First-principles data

* Lu4Hf3O12 (P-1), Cl on the O site, 2i site, fractional coordinates 0.41, 0.58, 0.18, growth regime where this defect forms most readily: r2SCAN with HSE06 band edges (remark: further charges may be stable) formation energy with Fermi level at valence band top (charge +1) -1.96 eV, formation energy with Fermi level at valence band top (charge 0) 3.12 eV
* TiFe2Ir (P4/mmm): r2SCAN resistivity times mean free path along worst axis 17.8 ×10⁻¹⁶ Ω m², spin polarisation of current -48 %
* AlSnSbO6 (P-31c), Dy on Sn's site: r2SCAN with HSE06 band edges (remark: further charges may be stable; 4f levels left out) transition level above valence band (0/-1) 1.18 eV, transition level below conduction band (0/-1) 2.39 eV
* In0.1875Ga0.8125As0.0625Sb0.9375–In0.25Al0.5625Ga0.1875As0.5625Sb0.4375 heterointerface, (001) orientation, at the in-plane lattice constant of GaSb: HSE06+SOC electron barrier from the first layer into the second 0.180 eV, hole barrier from the first layer into the second 0.451 eV, calculated first layer's gap 0.380 eV, calculated second layer's gap 1.01 eV
* CoTi2Ge2(100) slab (P4/mbm), 6.1 Å thick layer: LDA density of states within about 0.2 eV of the Fermi level 1.129 states/eV per atom
* Pt4InSn (Amm2): r2SCAN magnetic moment 0.0 μB per atom
* CuCrZrS4 (P2/m): r2SCAN electron mass (along [101]) 0.26 m_e, electron mass (along b) 0.27 m_e, electron mass (at 2° from [10−1]) 32 m_e
* ThZn2 (P6/mmm): r2SCAN field gradient Vzz (Th) 11.1 ×10²¹ V/m², field gradient's asymmetry (Th) 0.00, quadrupole coupling size (Th) 831 MHz, highest NQR line (Th) 249 MHz, field gradient Vzz (Zn) 4.91 ×10²¹ V/m², field gradient's asymmetry (Zn) 0.00
* Sr3WO6 (tristrontium tungstate) (R-3): r2SCAN field gradient Vzz (Sr) -3.18 ×10²¹ V/m², field gradient's asymmetry (Sr) 0.64, quadrupole coupling size (Sr) 23.5 MHz, highest NQR line (Sr) 3.78 MHz
* HfAl, thin film exposing the (110) face, roughly 12 Å in thickness, outermost Hf sites occupied by Ta: PBEsol density of states within about 0.2 eV of the Fermi level 0.692 states/eV per atom
* KTl2PdF6 (P21/c): r2SCAN electrons per atom (filled shells, K 3p) 6.0, band centre from the valence band top (filled shells, K 3p) -11.67 eV, electrons per atom (filled shells, Tl 6s) 1.9, band centre from the valence band top (filled shells, Tl 6s) -2.90 eV, electrons per atom (filled shells, Tl 6p) 0.4, band centre from the valence band top (filled shells, Tl 6p) -3.40 eV
* Y2HfO5 (Cmcm): r2SCAN shear modulus 51.5 GPa, Young's modulus 139 GPa, Poisson ratio 0.35, density 5.84 g/cm³, hydrostatic bulk modulus 153 GPa, universal anisotropy index 2.3
* ScHfZr4 (Immm): r2SCAN mean Bader basin volume (Sc) 12.6 Å³, mean Bader basin volume (Hf) 22.7 Å³, mean Bader basin volume (Zr) 25.2 Å³
* NH4In(HPO3)2 (P63mc), holes in the valence band: HSE06+SOC Seebeck coefficient at 900 K (doping 1e+18 per cm³) 731 μV/K, Seebeck coefficient at 900 K (doping 1e+19 per cm³) 533 μV/K, Seebeck coefficient at 900 K (doping 1e+20 per cm³) 335 μV/K, Seebeck coefficient at 900 K (doping 1e+21 per cm³) 138 μV/K
* WAu5 (R32): LDA (remark: doubtful: the cells may be in different spin or electronic states, so their differences needn't come from the stated change) density of states within about 0.2 eV of the Fermi level 0.910 states/eV per atom
* Ba5Ga2Al3Sn (P-6m2): r2SCAN mean Bader basin volume (Ba) 30.4 Å³, mean Bader basin volume (Ga) 34.6 Å³, mean Bader basin volume (Al) 22.4 Å³, mean Bader basin volume (Sn) 59.0 Å³